{"formula": "rhombohedral bismuth(III) selenide", "case": "V_Se center, site 6c at 0 0 0.21", "xc": "r2SCAN+rVV10 with HSE06 band edges", "remark": "further charges may be stable", "zero phonon line (hole capture at charge 0) [eV]": 0.44, "relaxation energy (hole capture at charge 0) [eV]": 0.33, "mean phonon energy (hole capture at charge 0) [meV]": 10, "lower bound on the Huang Rhys factor (hole capture at charge 0)": 33.3, "classical barrier to nonradiative capture (hole capture at charge 0) [eV]": 0.01}
{"formula": "ordered inverse spinel magnesium orthotitanate", "case": "Cl_O center, site 8d at 0.03 0.26 0.75", "xc": "r2SCAN with HSE06 band edges", "remark": "further charges may be stable", "zero phonon line (hole capture at charge 0) [eV]": 3.98, "relaxation energy (hole capture at charge 0) [eV]": 1.05, "mean phonon energy (hole capture at charge 0) [meV]": 72, "lower bound on the Huang Rhys factor (hole capture at charge 0)": 14.6, "classical barrier to nonradiative capture (hole capture at charge 0) [eV]": 2.05, "emission peak if radiative (hole capture at charge 0) [eV]": 2.93}
{"formula": "indium gallium zinc oxide", "sg": "R3m, rhombohedral", "case": "vanadium incorporated on the Ga sublattice", "xc": "HSE06", "zero phonon line (electron capture at charge +2) [eV]": 1.92, "relaxation energy (electron capture at charge +2) [eV]": 0.90, "mean phonon energy (electron capture at charge +2) [meV]": 93, "lower bound on the Huang Rhys factor (electron capture at charge +2)": 9.7, "classical barrier to nonradiative capture (electron capture at charge +2) [eV]": 0.29, "emission peak if radiative (electron capture at charge +2) [eV]": 1.02}
{"formula": "SrMg2S3", "sg": "P-3m1, trigonal", "case": "Ho_Sr center", "xc": "r2SCAN with HSE06 band edges", "remark": "further charges may be stable", "zero phonon line (hole capture at charge 0) [eV]": 3.04, "relaxation energy (hole capture at charge 0) [eV]": 0.35, "mean phonon energy (hole capture at charge 0) [meV]": 32, "lower bound on the Huang Rhys factor (hole capture at charge 0)": 11.0, "classical barrier to nonradiative capture (hole capture at charge 0) [eV]": 5.11, "emission peak if radiative (hole capture at charge 0) [eV]": 2.69}
{"formula": "La2O2(O2)", "sg": "C2/m, monoclinic", "case": "V_O center, site 4i at 0.15 0 0.86", "xc": "r2SCAN with HSE06 band edges", "remark": "further charges may be stable", "zero phonon line (electron capture at charge -1) [eV]": 3.04, "relaxation energy (electron capture at charge -1) [eV]": 0.80, "mean phonon energy (electron capture at charge -1) [meV]": 57, "classical barrier to nonradiative capture (electron capture at charge -1) [eV]": 1.55, "emission peak if radiative (electron capture at charge -1) [eV]": 2.23, "emission width at 300 K (electron capture at charge -1) [eV]": 0.56}
{"formula": "strontium cyanate", "sg": "R3c, rhombohedral", "case": "V_O center, site 18b at 0.17 0.42 0.54", "xc": "r2SCAN with HSE06 band edges", "remark": "further charges may be stable", "zero phonon line (electron capture at charge +1) [eV]": 3.30, "relaxation energy (electron capture at charge +1) [eV]": 1.66, "mean phonon energy (electron capture at charge +1) [meV]": 110, "classical barrier to nonradiative capture (electron capture at charge +1) [eV]": 0.40, "emission peak if radiative (electron capture at charge +1) [eV]": 1.64, "emission width at 300 K (electron capture at charge +1) [eV]": 1.02}
{"formula": "La2Pd2O5", "sg": "P42/m", "case": "interstitial H", "xc": "r2SCAN with HSE06 band edges", "zero phonon line (hole capture at charge -1) [eV]": 2.09, "relaxation energy (hole capture at charge -1) [eV]": 0.57, "mean phonon energy (hole capture at charge -1) [meV]": 129, "classical barrier to nonradiative capture (hole capture at charge -1) [eV]": 1.00, "emission peak if radiative (hole capture at charge -1) [eV]": 1.52, "emission width at 300 K (hole capture at charge -1) [eV]": 0.64}
{"formula": "Sr3Mg2Cu2As4", "sg": "P-3m1, trigonal", "case": "Pm_Sr center, site 1a at 0 0 0", "xc": "r2SCAN with HSE06 band edges", "zero phonon line (hole capture at charge 0) [eV]": 0.66, "relaxation energy (hole capture at charge 0) [eV]": 0.09, "emission peak if radiative (hole capture at charge 0) [eV]": 0.56, "emission width at 300 K (hole capture at charge 0) [eV]": 0.16}
{"formula": "ordered Mg0.25Cd0.75S", "sg": "P-43m, cubic", "case": "N_S center", "xc": "r2SCAN+rVV10 with HSE06 band edges", "zero phonon line (electron capture at charge 0) [eV]": 1.88}
{"formula": "lithium hexafluoroarsenate", "sg": "R-3, rhombohedral", "case": "V_F center", "xc": "r2SCAN with HSE06 band edges", "zero phonon line (hole capture at charge 0) [eV]": 4.70, "relaxation energy (hole capture at charge 0) [eV]": 2.59, "mean phonon energy (hole capture at charge 0) [meV]": 51, "lower bound on the Huang Rhys factor (hole capture at charge 0)": 50.4, "classical barrier to nonradiative capture (hole capture at charge 0) [eV]": 0.43, "emission peak if radiative (hole capture at charge 0) [eV]": 2.11}
{"formula": "Ag3VSe3S", "sg": "R3m, rhombohedral", "case": "Fe_V center", "xc": "r2SCAN+rVV10 with HSE06 band edges", "zero phonon line (electron capture at charge 0) [eV]": 1.08, "relaxation energy (electron capture at charge 0) [eV]": 0.08, "emission peak if radiative (electron capture at charge 0) [eV]": 1.00, "emission width at 300 K (electron capture at charge 0) [eV]": 0.15}
{"formula": "ordered Hg0.4Cd0.4Zn0.2Se", "sg": "I-4m2, tetragonal", "case": "V_Cd center", "xc": "r2SCAN+rVV10 with HSE06 band edges", "remark": "further charges may be stable", "zero phonon line (hole capture at charge +1) [eV]": 0.47, "classical barrier to nonradiative capture (hole capture at charge +1) [eV]": 0.01}
{"formula": "ZnCN2", "sg": "I-42d", "case": "Cu on Zn's site", "xc": "HSE06", "zero phonon line (electron capture at charge 0) [eV]": 2.67, "relaxation energy (electron capture at charge 0) [eV]": 0.60, "mean phonon energy (electron capture at charge 0) [meV]": 120, "lower bound on the Huang Rhys factor (electron capture at charge 0)": 5.0, "classical barrier to nonradiative capture (electron capture at charge 0) [eV]": 1.79, "emission peak if radiative (electron capture at charge 0) [eV]": 2.07}
{"formula": "ordered Hf0.25Zr0.75O2", "sg": "I-42m, tetragonal", "case": "Nb_Hf center", "xc": "HSE06", "zero phonon line (hole capture at charge 0) [eV]": 3.93, "relaxation energy (hole capture at charge 0) [eV]": 1.04, "mean phonon energy (hole capture at charge 0) [meV]": 74, "lower bound on the Huang Rhys factor (hole capture at charge 0)": 14.1, "classical barrier to nonradiative capture (hole capture at charge 0) [eV]": 1.99, "emission peak if radiative (hole capture at charge 0) [eV]": 2.88}
{"formula": "In2AlN3", "sg": "Cmc2_1, orthorhombic", "case": "V_N center, site 8b at 0.15 0.18 0.6", "xc": "r2SCAN with HSE06 band edges", "zero phonon line (electron capture at charge +2) [eV]": 1.62, "relaxation energy (electron capture at charge +2) [eV]": 0.65, "mean phonon energy (electron capture at charge +2) [meV]": 34, "lower bound on the Huang Rhys factor (electron capture at charge +2)": 19.3, "classical barrier to nonradiative capture (electron capture at charge +2) [eV]": 0.36, "emission peak if radiative (electron capture at charge +2) [eV]": 0.97}
{"formula": "ordered Sb2Se0.75S2.25", "sg": "P-1, triclinic", "case": "F_S center, site 2i at 0.06 0.06 0.38", "xc": "r2SCAN+rVV10 with HSE06 band edges", "remark": "further charges may be stable", "zero phonon line (hole capture at charge -1) [eV]": 1.12, "relaxation energy (hole capture at charge -1) [eV]": 0.79, "mean phonon energy (hole capture at charge -1) [meV]": 11, "lower bound on the Huang Rhys factor (hole capture at charge -1)": 69.3, "classical barrier to nonradiative capture (hole capture at charge -1) [eV]": 0.03}
{"formula": "La2Zr2O7", "sg": "Fd-3m", "case": "N on O's site, site 48f at 0.42 0.12 0.12", "xc": "r2SCAN with HSE06 band edges", "zero phonon line (electron capture at charge 0) [eV]": 3.61, "relaxation energy (electron capture at charge 0) [eV]": 1.21, "mean phonon energy (electron capture at charge 0) [meV]": 51, "lower bound on the Huang Rhys factor (electron capture at charge 0)": 23.9, "emission peak if radiative (electron capture at charge 0) [eV]": 2.40}
{"formula": "Ba2AsSe3Br", "sg": "Pnma, orthorhombic", "case": "Br_Se center, site 8d at 0.21 0.0 0.42", "xc": "r2SCAN+rVV10 with HSE06 band edges", "zero phonon line (hole capture at charge -1) [eV]": 1.45, "relaxation energy (hole capture at charge -1) [eV]": 0.45, "mean phonon energy (hole capture at charge -1) [meV]": 19, "lower bound on the Huang Rhys factor (hole capture at charge -1)": 23.7, "classical barrier to nonradiative capture (hole capture at charge -1) [eV]": 0.55, "emission peak if radiative (hole capture at charge -1) [eV]": 1.00}
{"formula": "bixbyite indium(III) oxide", "sg": "Ia-3, cubic", "case": "O_i center", "xc": "r2SCAN with HSE06 band edges", "zero phonon line (electron capture at charge +1) [eV]": 1.60, "relaxation energy (electron capture at charge +1) [eV]": 0.82, "mean phonon energy (electron capture at charge +1) [meV]": 67, "lower bound on the Huang Rhys factor (electron capture at charge +1)": 12.3, "emission peak if radiative (electron capture at charge +1) [eV]": 0.78}
{"formula": "lithium hafnate", "sg": "C2/c, monoclinic", "case": "V_Hf center", "xc": "r2SCAN with HSE06 band edges", "zero phonon line (electron capture at charge -3) [eV]": 3.70, "relaxation energy (electron capture at charge -3) [eV]": 1.69, "mean phonon energy (electron capture at charge -3) [meV]": 54, "lower bound on the Huang Rhys factor (electron capture at charge -3)": 31.0, "classical barrier to nonradiative capture (electron capture at charge -3) [eV]": 0.60, "emission peak if radiative (electron capture at charge -3) [eV]": 2.01}
{"formula": "Ag2CdGeTeSe3", "sg": "Cm", "case": "Sb on Ge's site", "xc": "r2SCAN+rVV10 with HSE06 band edges", "zero phonon line (hole capture at charge 0) [eV]": 0.47, "relaxation energy (hole capture at charge 0) [eV]": 0.25, "mean phonon energy (hole capture at charge 0) [meV]": 17, "lower bound on the Huang Rhys factor (hole capture at charge 0)": 14.3, "classical barrier to nonradiative capture (hole capture at charge 0) [eV]": 0.05}
{"formula": "CuGaOS", "sg": "P2_1/c, monoclinic", "case": "Fe_Cu center", "xc": "r2SCAN with HSE06 band edges", "zero phonon line (hole capture at charge 0) [eV]": 1.06, "relaxation energy (hole capture at charge 0) [eV]": 0.19, "mean phonon energy (hole capture at charge 0) [meV]": 37, "lower bound on the Huang Rhys factor (hole capture at charge 0)": 5.2, "emission peak if radiative (hole capture at charge 0) [eV]": 0.87}
{"formula": "chalcostibite-type copper antimony diselenide", "case": "Se_i center", "xc": "r2SCAN+rVV10 with HSE06 band edges", "zero phonon line (electron capture at charge +1) [eV]": 0.82, "relaxation energy (electron capture at charge +1) [eV]": 0.12, "mean phonon energy (electron capture at charge +1) [meV]": 20, "lower bound on the Huang Rhys factor (electron capture at charge +1)": 6.3, "classical barrier to nonradiative capture (electron capture at charge +1) [eV]": 0.99, "emission peak if radiative (electron capture at charge +1) [eV]": 0.70}
{"formula": "Na2B12I12", "sg": "P-1", "case": "I vacancy, site 2i at 0.33 0.49 0.24", "xc": "r2SCAN+rVV10 with HSE06 band edges", "zero phonon line (electron capture at charge +1) [eV]": 2.36, "relaxation energy (electron capture at charge +1) [eV]": 0.39, "mean phonon energy (electron capture at charge +1) [meV]": 70, "classical barrier to nonradiative capture (electron capture at charge +1) [eV]": 2.48, "emission peak if radiative (electron capture at charge +1) [eV]": 1.97, "emission width at 300 K (electron capture at charge +1) [eV]": 0.42}
{"formula": "Sr3(BO3)P", "sg": "P6_3/mmc, hexagonal", "case": "Be_B center", "xc": "r2SCAN with HSE06 band edges", "remark": "further charges may be stable", "zero phonon line (electron capture at charge 0) [eV]": 2.48}
{"formula": "Rb2PdF6", "sg": "Fm-3m, cubic", "case": "Sr_Rb center", "xc": "r2SCAN with HSE06 band edges", "remark": "further charges may be stable; Its formation energy is below zero at every Fermi level, so either the crystal takes up this defect in bulk, or a competing phase that would limit it isn't listed", "zero phonon line (hole capture at charge 0) [eV]": 2.24, "relaxation energy (hole capture at charge 0) [eV]": 1.55, "mean phonon energy (hole capture at charge 0) [meV]": 42, "lower bound on the Huang Rhys factor (hole capture at charge 0)": 37.0, "classical barrier to nonradiative capture (hole capture at charge 0) [eV]": 0.07}
{"formula": "ordered Hf0.75Zr0.25O2", "sg": "P1, triclinic", "case": "O_i center", "xc": "r2SCAN with HSE06 band edges", "zero phonon line (electron capture at charge 0) [eV]": 3.17, "classical barrier to nonradiative capture (electron capture at charge 0) [eV]": 0.00}
{"formula": "YSc3O6", "sg": "Ia-3", "case": "O vacancy", "xc": "HSE06", "remark": "further charges may be stable", "zero phonon line (hole capture at charge +1) [eV]": 3.35, "relaxation energy (hole capture at charge +1) [eV]": 1.15, "mean phonon energy (hole capture at charge +1) [meV]": 55, "lower bound on the Huang Rhys factor (hole capture at charge +1)": 20.9, "classical barrier to nonradiative capture (hole capture at charge +1) [eV]": 1.05, "emission peak if radiative (hole capture at charge +1) [eV]": 2.20}
{"formula": "ScInO3", "sg": "R-3, rhombohedral", "case": "O_i center", "xc": "r2SCAN with HSE06 band edges", "zero phonon line (hole capture at charge -2) [eV]": 2.88, "relaxation energy (hole capture at charge -2) [eV]": 1.03, "emission peak if radiative (hole capture at charge -2) [eV]": 1.85, "emission width at 300 K (hole capture at charge -2) [eV]": 0.63}
{"formula": "Zn2VN3", "sg": "Cmc2_1, orthorhombic", "case": "v_Zn center", "xc": "r2SCAN with HSE06 band edges", "remark": "further charges may be stable", "zero phonon line (electron capture at charge +3) [eV]": 1.46, "relaxation energy (electron capture at charge +3) [eV]": 0.31, "mean phonon energy (electron capture at charge +3) [meV]": 88, "classical barrier to nonradiative capture (electron capture at charge +3) [eV]": 1.07, "emission peak if radiative (electron capture at charge +3) [eV]": 1.15, "emission width at 300 K (electron capture at charge +3) [eV]": 0.40}
{"formula": "HoCuS2", "sg": "Pnma", "case": "interstitial H", "xc": "r2SCAN with HSE06 band edges", "zero phonon line (electron capture at charge 0) [eV]": 1.47, "relaxation energy (electron capture at charge 0) [eV]": 0.45, "mean phonon energy (electron capture at charge 0) [meV]": 64, "classical barrier to nonradiative capture (electron capture at charge 0) [eV]": 0.58, "emission peak if radiative (electron capture at charge 0) [eV]": 1.02, "emission width at 300 K (electron capture at charge 0) [eV]": 0.43}
{"formula": "Cd3TeS2", "sg": "Fdd2", "case": "interstitial S", "xc": "r2SCAN+rVV10 with HSE06 band edges", "zero phonon line (electron capture at charge +1) [eV]": 1.47, "relaxation energy (electron capture at charge +1) [eV]": 0.27, "mean phonon energy (electron capture at charge +1) [meV]": 29, "classical barrier to nonradiative capture (electron capture at charge +1) [eV]": 1.32, "emission peak if radiative (electron capture at charge +1) [eV]": 1.20, "emission width at 300 K (electron capture at charge +1) [eV]": 0.29}